r2SCAN+rVV10 run on tetragonal CuAl2 (110) on a tetragonal TiAl (101) substrate finished: interface separation energy = 3.09 J/m^2, closest atomic contact across the interface = 2.58 angstrom, CPD = 0.07 eV
r2SCAN+rVV10 run on Im-3m Cs(111) on P63/mmc V2AlC(0001) finished: interface separation energy = 1.06 J/m^2, closest atomic contact across the interface = 3.19 angstrom, CPD = -2.90 eV
r2SCAN+rVV10 run on 2L-Hf3Se2 (remark: this method failed a lab check: work of separation) finished: separation work = 0.499 J/m^2
r2SCAN+rVV10 run on Fd-3m Bi2Ir2O7(111) on Fm-3m Cu(111) finished: interface separation energy = 2.00 J/m^2, closest atomic contact across the interface = 2.04 angstrom, CPD = -0.975 eV
r2SCAN+rVV10 run on orthorhombic Nb3B4 (001) on a hexagonal Ti (10-10) substrate finished: interface separation energy = 4.61 J/m^2, closest atomic contact across the interface = 2.47 angstrom, CPD = 0.209 eV
r2SCAN+rVV10 run on 3C-Ag (110) on a wurtzite-stannite Cu2CdSiS4 (010) substrate (remark: this method failed a lab check: work of separation) finished: interface separation energy = 0.82 J/m^2
r2SCAN+rVV10 run on face-centered cubic Al (100) on a tetragonal WO3 (001) substrate (remark: this method failed a lab check: work of separation) finished: interface separation energy = 1.44 J/m^2
r2SCAN+rVV10 run on P63/mmc Ti3SiC2(0001) on Cmcm Fe3Al2Si4(001) finished: interface separation energy = 4.33 J/m^2, closest atomic contact across the interface = 2.47 angstrom, CPD = 0.23 eV
r2SCAN+rVV10 run on cubic MgPd (111) on a rhombohedral As (0001) substrate finished: interface separation energy = 1.36 J/m^2, closest atomic contact across the interface = 2.44 angstrom, CPD = 0.02 eV
r2SCAN+rVV10 run on film of Pb (001) on W-terminated tungsten carbide-structured WC (0001) finished: work of interfacial separation per unit area = 2.19 J/m^2, W_adh (upper limit 2 × metal surface energy) = 0.93 J/m^2, wetting angle θ = 0 degrees, interlayer distance at the interface = 2.49 angstrom
r2SCAN+rVV10 run on tetragonal Ti5Se4 (100) on an orthorhombic PtGe2 (110) substrate finished: interface separation energy = 1.00 J/m^2, closest atomic contact across the interface = 2.54 angstrom, CPD = -1.05 eV
r2SCAN+rVV10 run on Pmmn Ag3Sn(100) on I4/mcm Hf2Ge(112) finished: interface separation energy = 2.68 J/m^2, closest atomic contact across the interface = 2.67 angstrom, CPD = 1.25 eV
r2SCAN+rVV10 run on monoclinic ZrO2 (11-1) on a monoclinic HfO2 (11-1) substrate finished: interface separation energy = 2.83 J/m^2, closest atomic contact across the interface = 2.05 angstrom, interfacial dipole = -0.25 eV
r2SCAN+rVV10 run on Ir(001) on GeO2(101) (rutile structure) (remark: this method failed a lab check: a work of adhesion's change between two substrates) finished: work of interfacial separation per unit area = 2.00 J/m^2, W_adh (upper limit 2 × metal surface energy) = 2.00 J/m^2, wetting angle θ = 116 degrees
r2SCAN+rVV10 run on I41/amd YSi2(103) on P63/mmc MnTe(10-12) (remark: this method failed a lab check: work of separation) finished: interface separation energy = 1.16 J/m^2
r2SCAN+rVV10 run on cubic TiN (100) on a B1 NaH (100) substrate (remark: this method failed a lab check: work of separation) finished: interface separation energy = 0.467 J/m^2